Simulation summary

Mn2AlZn in P4/mmm by HSE06 (remark: doubtful) => shear modulus (Hill average) 53.93 GPa, Young's modulus (Hill average) 132.5 GPa, elastic constant C11 133.2 GPa, elastic constant C12 59.25 GPa, elastic constant C13 59.07 GPa, elastic constant C33 113.1 GPa
BaMgSe₂ in Pmmn by PET-MAD-S 1.6 (machine-learned potential) => shear modulus (Hill average) 22.52 GPa, Young's modulus (Hill average) 57.58 GPa, highest zone-centre vibration of the computed cell 293.9 cm⁻¹, Poisson's ratio (Hill average) 0.279, longitudinal speed of sound in a polycrystal 3.996 km/s, transverse speed of sound in a polycrystal 2.214 km/s
Co₆NiGe₂Si₂ in P3m1 by SevenNet-l3i5 (machine-learned potential) => shear modulus (Hill average) 38.23 GPa, Young's modulus (Hill average) 106.7 GPa, elastic constant C11 235.3 GPa, elastic constant C12 178.0 GPa, elastic constant C13 103.6 GPa, elastic constant C33 294.4 GPa
AgFe₂SbTe₄ in I4̄2m by SevenNet-l3i5 (machine-learned potential) (remark: not the ground state; doubtful: it relaxed to a cell whose proportions differ from the given one's by over 8%) => shear modulus (Hill average) 5.23 GPa, Young's modulus (Hill average) 15.02 GPa, elastic constant C11 47.41 GPa, elastic constant C12 31.11 GPa, elastic constant C13 33.72 GPa, elastic constant C33 58.29 GPa
Na2Li2SrP2 in R-3m by SG4 => shear modulus (Hill average) 29.48 GPa, Young's modulus (Hill average) 69.84 GPa, elastic constant C11 87.12 GPa, elastic constant C12 17.69 GPa, elastic constant C13 17.68 GPa
RhAsSe in P2₁3 by PBEsol => shear modulus (Hill average) 89.37 GPa, Young's modulus (Hill average) 224.3 GPa, elastic constant C11 311.6 GPa, elastic constant C12 72.92 GPa, elastic constant C44 73.54 GPa
SbAlF₆ in R3̄ by PET-OMat-S (machine-learned potential) => shear modulus (Hill average) 23.07 GPa, Young's modulus (Hill average) 48.79 GPa, elastic constant C11 46.36 GPa, elastic constant C12 -13.51 GPa, elastic constant C13 15.32 GPa, elastic constant C33 56.02 GPa
Mg2Cd2Hg2S4TeSe in Cm, 1 + 1 superlattice by PET-OMat-S (machine-learned potential) => shear modulus (Hill average) 15.22 GPa, Young's modulus (Hill average) 41.20 GPa, highest zone-centre vibration of the computed cell 332.1 cm⁻¹, Poisson's ratio (Hill average) 0.353, longitudinal speed of sound in a polycrystal 3.641 km/s, transverse speed of sound in a polycrystal 1.734 km/s
LiAgGaBO₄ in I4̄ by SevenNet-l3i5 (machine-learned potential) => shear modulus (Hill average) 43.92 GPa, Young's modulus (Hill average) 116.9 GPa, elastic constant C11 178.2 GPa, elastic constant C12 100.9 GPa, elastic constant C13 92.55 GPa, elastic constant C33 127.8 GPa
LaCr₂AlO₆ in R3 by HSE06 (remark: not the ground state) => shear modulus (Hill average) 100.6 GPa, Young's modulus (Hill average) 258.2 GPa, elastic constant C11 351.7 GPa, elastic constant C12 144.0 GPa, elastic constant C13 123.0 GPa, elastic constant C33 312.1 GPa
Zn₂Hg₂Se₃S in Pm by SevenNet-0 (machine-learned potential) => shear modulus (Hill average) 15.06 GPa, Young's modulus (Hill average) 40.93 GPa, Poisson's ratio (Hill average) 0.359, longitudinal speed of sound in a polycrystal 3.282 km/s, transverse speed of sound in a polycrystal 1.540 km/s, elastic Debye temperature 173.8 K
CoPtPd2 in Pmm2 by EAM (force field) => shear modulus (Hill average) 67.71 GPa, Young's modulus (Hill average) 185.8 GPa, Poisson's ratio (Hill average) 0.372, longitudinal speed of sound in a polycrystal 4.877 km/s, transverse speed of sound in a polycrystal 2.199 km/s, elastic Debye temperature 307.5 K